We ran r2SCAN meta-GGA on NiAuZn2 [I4/mmm] and found that its unit-cell volume is 108.5 Å³, its number of formula units Z is 2 and its volume per atom is 13.56 Å³.

We ran HSE06 hybrid DFT on Cs2LiInF6 [No. 225] and found that its volume of the unit cell is 673.2 Å³, its number of atoms in the cell is 40 and its volume per atom is 16.83 Å³.

When MoSSe [P-6m2] is calculated with GFN1-xTB (tight binding) (remark: doubtful: it relaxed to a cell whose proportions differ from the given one's by over 8%), the volume of the conventional unit cell (6 atoms) is 113.9 Å³ and the volume per atom is 18.98 Å³.

When CuAgIn2Se4 [No. 82] is calculated with HSE06 hybrid DFT, the cell volume V (Z = 2) is 424.3 Å³.

We ran r²SCAN+U on Ag5CrCl8 [Cmmm] and found that its unit cell volume (Z = 2) is 661.1 Å³.

We ran DFT (PBEsol) on Hf3Ti [Pm-3m] and found that its cell volume is 81.04 Å³ and its number of atoms in the cell is 4.

We ran r2SCAN meta-GGA on La2Rh4PtGe3 [P-4m2] and found that its cell volume V is 187.4 Å³ and its number of formula units Z is 1.

We ran PBE+U on MgNi3Si2O8 [No. 164] and found that its volume of the unit cell is 148.3 Å³ and its number of atoms in the cell is 14.

We ran PET-OMat-S (machine-learned potential) on KTlS [No. 156] and found that its unit-cell volume (3 atoms) is 101.8 Å³.

When L12 NiPt3 [No. 221] is calculated with DFT (PBEsol), the volume of the conventional unit cell (Z = 1) is 55.98 Å³ and the volume per atom is 13.99 Å³.

When BC2N [No. 17] is calculated with DFT-LDA, the unit-cell volume (8 atoms) is 45.56 Å³.

When Ca4LaTe5 [I4/mmm] is calculated with r²SCAN+rVV10, the unit cell volume (Z = 2) is 647.0 Å³ and the volume per atom is 32.35 Å³.

When Hf4NiRh [No. 97] is calculated with r2SCAN meta-GGA, the cell volume V (12 atoms) is 221.9 Å³.

When Al5GaPAs2Sb3 [No. 6] is calculated with PET-OMat-S (machine-learned potential), the unit cell volume (12 atoms) is 314.5 Å³ and the volume per atom is 26.21 Å³.

We ran DFT (PBEsol) on Ba3Al2SnO8 [No. 8] and found that its volume of the unit cell is 381.0 Å³, its number of formula units Z is 2 and its volume per atom is 13.61 Å³.

When Ba4Gd4Th12As19 [No. 160] is calculated with r²SCAN+rVV10, the volume of the conventional unit cell (hexagonal axes) is 3366 Å³, the number of formula units Z is 3 and the volume per atom is 28.77 Å³.